Computed values

* CrCoSi (#62): r2SCAN unit cell volume (12 atoms) 143.5 Å³
* Mn$_2$Cr$_4$Te$_7$Se (#160): r2SCAN unit cell volume (hexagonal axes, 42 atoms) 1116 Å³
* rock-salt SrSe (#225): r2SCAN unit cell volume 247.4 Å³, number of atoms in the cell 8
* Zr2NiCu (P21/m): PBEsol unit cell volume (Z = 2) 132.7 Å³, volume per atom 16.58 Å³
* Na$_3$RuO$_4$ (#12): r2SCAN unit cell volume (Z = 8) 746.2 Å³
* FeNbO$_4$ (#65): r2SCAN (remark: not the ground state) unit cell volume 133.4 Å³, number of formula units Z 2
* Ta2MoCo9 (R3m): MACE-MPA-0 (machine-learned potential) unit cell volume (hexagonal axes, Z = 3) 430.7 Å³, volume per atom 11.96 Å³
* TiPtSi (#62): PBEsol unit cell volume (Z = 4) 174.5 Å³
* BaTiS$_3$ (#221): r2SCAN unit cell volume (Z = 1) 112.0 Å³
* NiCoAlO$_4$ (#122): r2SCAN unit cell volume (Z = 16) 1035 Å³
* W$_8$Pt (#139): EAM (force field) unit cell volume (18 atoms) 287.6 Å³
* Na$_4$MoO$_5$ (#2): r2SCAN unit cell volume (40 atoms) 497.6 Å³